Within r2SCAN, AuHf in P4/nmm is found to have a magnetic moment per formula unit of 0.00 μB.
Br3CrTeV in C2/m was studied in r2SCAN+U+rVV10, where its total spin moment equals 6.0 μB per formula unit.
Within r2SCAN+rVV10, Sb2Y2Zr in I4/mmm is found to have a total magnetic moment per formula unit of 0.00 μB.
Fe2Zn in I4/mmm was studied in r2SCAN, where its total moment μ_tot equals 5.14 μB per formula unit.
Within r2SCAN, CS3Sc4 in Pnnm is found to have a net magnetic moment of 0.00 μB per formula unit.
L11 CuNi in R-3m was studied in PBE (remark: doubtful), where its net magnetic moment equals 0.20 μB/formula unit.
Within PBEsol+SOC, Cu2EuSi2 in I4/mmm (remark: other calculations of this phase find no net moment) is found to have a total spin moment of 6.61 μB per formula unit.
CrZr3Se8 in R-3m was studied in r2SCAN+rVV10 (remark: the magnetic order is undecided), where its net moment m per formula unit equals 0.00 μ_B.
BMnPt2 in Cmcm was studied in r2SCAN, where its total magnetic moment equals 0.00 μB/formula unit.
Within r2SCAN+rVV10, TmVTeO6 in P-421m (remark: 4f moments left out) is found to have a total spin moment per formula unit of 0.00 μB.
Within r2SCAN+rVV10, Cl2ORu in Immm is found to have a total magnetic moment of 0.00 μB per formula unit.
F3Mg3N in Pm-3m was studied in r2SCAN, where its net magnetic moment equals 0.00 μB per formula unit.
Nb4ZnZr3 in P4/mmm was studied in r2SCAN, where its magnetic moment equals 0.00 μB per formula unit.
Within r2SCAN, CoNi7 in P4/mmm is found to have a total spin moment per formula unit of 6.93 μB.
Within r2SCAN, CuF2O2Sr2 in I4/mmm is found to have a total spin moment per formula unit of 0.00 μB.
C6H6CuN2O4 in C2/c was studied in r2SCAN+rVV10, where its total magnetic moment per formula unit equals 0.00 μB.